DFT results

Formula, Space group, Case, Method, Remark, Result
monoclinic Bi3LiO6, No. 14, -, r²SCANh, -, magnetic moment per atom 0.00 μB/atom
monoclinic MoMgO4, No. 15, -, HISS, -, lowest q = 0 optical phonon frequency ν_opt (minus sign if imaginary) -137.5 cm-1
tetragonal CrLi6O5Br, No. 119, -, r²SCAN+U, -, Curie transition temperature 1.6 K; mean-field ordering temperature 2.4 K; θCW 2.4 K; magnon bandwidth 2.7 meV; magnon stiffness constant D 4.5 meV Å²; exchange stiffness constant 0.01 pJ/m
orthorhombic AuPt4Mn3, No. 47, -, r²SCAN, -, net spin magnetic moment including spin–orbit interaction 4.50 μB per formula unit
monoclinic ZnAg3La2, No. 8, -, r²SCAN, -, V/N 23.8 Å³ per atom
tetragonal Zr3Te2, No. 139, -, r²SCAN+rVV10, -, bulk modulus B 53 GPa
trigonal Sc2S3, No. 164, -, r²SCAN+rVV10, -, averaged Sc self-IFC 148 N/m; averaged S self-IFC 124 N/m
cubic LaB6(111) on a tetragonal InGaAs2(100) [zincblende (110)] substrate, -, -, r²SCAN+rVV10, -, smallest cross-interface atomic separation 2.07 Å; interface dipole Δ -0.75 eV
monoclinic UTlK2Cl8, No. 10, -, r²SCAN+U, -, U–Cl nearest-neighbor distance 2.53 Å; K–Cl nearest-neighbor distance 2.95 Å; Tl–Cl nearest-neighbor distance 2.97 Å
Na4CdTeO6, C2, -, r²SCAN, -, O 2p PDOS per atom integrated over occupied states 5.2; centre of gravity of the occupied O 2p states with respect to the top of the valence band -1.90 eV
Pb5Se4Te, R3m, -, GGA-PBEsol, -, electron effective mass 0.57 m_e
tetragonal Cu2ZrCa, No. 123, -, GGA-PBEsol, -, lowest q = 0 optical phonon frequency ν_opt (minus sign if imaginary) 105.7 cm-1
orthorhombic PdSr2H4, No. 62, -, r²SCAN, -, ion-clamped dielectric constant 5.87; ionic dielectric constant 8.18; index of refraction 2.42; Δn 0.055; reflectivity below the band gap 0.173; electronic polarizability 15.0 Å³ per formula unit
rhombohedral Ni15Co2Y2, No. 166, -, r²SCAN, -, V/N 12.3 Å³ per atom
monoclinic BaS2, No. 15, P replacing S, r²SCAN+rVV10 with HSE06 band edges, -, "no-phonon line energy for hole trapping by the defect in charge state -1 1.54 eV; reorganization energy for hole capture by the q = -1 defect 0.51 eV; mean phonon energy ħω for hole capture at q = -1 33 meV; S (Huang–Rhys, lower bound) for h⁺ capture at q = -1 15.3; ΔEb (classical, nonradiative hole capture, q = -1) 0.52 eV; PL band maximum ħω_max for radiative capture of a VBM hole in charge state -1 1.03 eV"
monoclinic ordered SrTa0.5Nb0.5F7, No. 6, -, PET-OMAD-S+D3(BJ) (machine-learned potential), -, V/N 12.8 Å³ per atom
orthorhombic Na3ClI2, No. 44, -, GGA-PBEsol, -, formation energy from the elements -1.46 eV per atom
laitakarite (Bi4Se2S), -, -, r²SCAN+rVV10, -, average QTAIM charge of Bi 0.61 e; average QTAIM charge of Se -0.72 e; average QTAIM charge of S -1.01 e
tetragonal CuNi15V4, No. 123, -, r²SCAN, -, average atomic basin volume of vanadium from Bader analysis 9.0 Å³; average atomic basin volume of nickel from Bader analysis 11.4 Å³; average atomic basin volume of copper from Bader analysis 10.8 Å³
orthorhombic Sn2PtLa, No. 63, -, r²SCAN, -, electronic density of states at the Fermi level N(EF) 0.38 per eV per atom
rhombohedral Sc8As3SeS4, No. 166, "P replacing As, 1 out of 6", HSE, -, substitution energy -0.38 eV
tetragonal CuAg2PSe4, No. 82, "vacant Ag site, direct coordinates 0 0.5 0.25, Wyckoff symbol 2c", r²SCAN with HSE06 band edges, -, (0/-) acceptor level above the valence band 0.06 eV; (0/-) acceptor level below the conduction band 1.22 eV
tetragonal GaPd6Se2, No. 107, -, r²SCAN, -, bulk modulus B 117 GPa
Nb3Au contact to 4H-SiC(0001), -, -, r²SCAN with HSE06 band edges, this method failed its lab check, φBn 0.85 eV; φBp 2.28 eV
monoclinic Pb3BiP3O12, No. 9, structure from r2SCAN relaxation, DD-RSH-CAM with spin-orbit coupling, -, calculated band gap 5.55 eV
YRuIr, Imma, -, r²SCAN, -, formation energy from the elements -0.60 eV per atom
orthorhombic CoCs3I5, No. 62, -, HSE, -, calculated minimum direct energy gap 3.30 eV; calculated band gap including spin-orbit coupling 3.08 eV
SrMgCu, C2/m, -, r²SCAN, -, ε2^inter(0.5 eV) 84; ε2^inter(0.75 eV) 50; ε2^inter(1 eV) 27; ε2^inter(1.25 eV) 18; ε2^inter(1.5 eV) 12; ε2^inter(2 eV) 8.4
hexagonal Cu2Pd3Sr(11-21) slab, No. 191, -, r²SCAN+rVV10, -, electron work function 4.08 eV
orthorhombic ZnPtY, No. 63, -, r²SCAN, -, spectral reflectance R(λ) at 450 nm 40 %; spectral reflectance R(λ) at 550 nm 53 %; spectral reflectance R(λ) at 633 nm 59 %; spectral reflectance R(λ) at 650 nm 59 %
monoclinic AuAsO4, No. 15, "As 3d core level, reference: arsenic, in space group 166", r²SCAN, -, binding energy relative to the valence band maximum 42.23 eV; core-level shift 0.53 eV; initial-state contribution to the core-level shift -0.75 eV; final-state screening contribution to the chemical shift 1.28 eV
IrCu8, I4/mmm, -, r²SCAN, -, ε2^inter(3 eV) 10; ε2^inter(5 eV) 5.4